We ran PBE+U on CaMn2O4 (Pbcm) (remark: in its own antiferromagnetic order) and found that its net magnetic moment μ is 0.00 μ_B/atom.